| Formula | Symmetry | Theory | Remark | Result |
|---|---|---|---|---|
| CaIrB | No. 12 | r2SCAN | - | conventional cell volume (Z = 8) 430.6 Å³ |
| Ca5PdAg4 | No. 123 | PET-OMAD-S (machine-learned potential) | - | conventional cell volume (Z = 1) 234.4 Å³; volume per atom 23.44 Å³ |
| Sr3Ti2SnO9 | P-3m1 | MACE-MPA-0 (machine-learned potential) | - | conventional cell volume (Z = 1) 191.1 Å³ |
| Au2CuVTe4 | No. 111 | r2SCAN+SOC | - | conventional cell volume (Z = 1) 228.5 Å³; volume per atom 28.56 Å³ |
| ordered InP0.875As0.125 | No. 160 | r2SCAN | - | conventional cell volume (hexagonal axes) 1252 Å³; number of atoms in the cell 48 |
| platinum disulphide | No. 164 | PBE+D3(BJ) | - | conventional cell volume 51.76 Å³; number of atoms in the cell 3 |
| ThCo2As2 | P4/nmm | r2SCAN | - | conventional cell volume (10 atoms) 162.3 Å³ |
| SnGe3Si2N8 | Pm | PBEsol | - | conventional cell volume 172.1 Å³; number of formula units Z 1 |
| Rb2Pt3Se4 | Fmmm | r2SCAN | - | conventional cell volume (Z = 4) 1004 Å³; volume per atom 27.88 Å³ |
| CoPd2NiGe4 | No. 6 | MACE-MPA-0 (machine-learned potential) | - | conventional cell volume 119.8 Å³; number of atoms in the cell 8 |
| ordered PbGe3.5Si1.5 | No. 156 | optB88-vdW | - | conventional cell volume (12 atoms) 312.9 Å³; volume per atom 26.07 Å³ |
| CH7N7O4 | No. 7 | HSE06+D3(BJ) | doubtful: the cell isn't fully relaxed | conventional cell volume 355.6 Å³; number of atoms in the cell 38; volume per atom 9.359 Å³ |
| lithium hexafluorophosphate | No. 132 | r2SCAN | - | conventional cell volume (16 atoms) 166.2 Å³; volume per atom 10.39 Å³ |
| NbSi | Cmcm | MACE-MPA-0 (machine-learned potential) | - | conventional cell volume (8 atoms) 121.2 Å³ |
| Pt4Sn12Bi | Im-3 | r2SCAN | - | conventional cell volume (34 atoms) 864.3 Å³; volume per atom 25.42 Å³ |
| PtGa8O8 | No. 225 | r2SCAN | - | conventional cell volume (68 atoms) 831.6 Å³; volume per atom 12.23 Å³ |
| Zr5In4Al | No. 83 | r2SCAN | - | conventional cell volume 214.3 Å³; number of formula units Z 1 |
| Sc5S7 | No. 12 | PBEsol | - | conventional cell volume 445.9 Å³; number of atoms in the cell 24 |
| Hf10MoWCu4 | Cmmm | PBEsol | doubtful: the cells may differ in a second way, such as a distortion that only some of them made, so their differences needn't come from the stated change | conventional cell volume 572.3 Å³; number of atoms in the cell 32 |
| TiWSi2C4 | P3m1 | SG4 | - | conventional cell volume (Z = 1) 91.52 Å³; volume per atom 11.44 Å³ |
| Rh2Si | No. 189 | r2SCAN | - | conventional cell volume 121.1 Å³; number of atoms in the cell 9 |
| TlMnPuCl6 | P-31c | r2SCAN+U | - | conventional cell volume 567.9 Å³; number of formula units Z 2 |
| CaYAl4 | F-43m | r2SCAN | - | conventional cell volume 494.6 Å³; number of atoms in the cell 24 |
| Mo3BN5 | Pbam | r2SCAN | - | conventional cell volume 354.2 Å³; number of atoms in the cell 36; volume per atom 9.840 Å³ |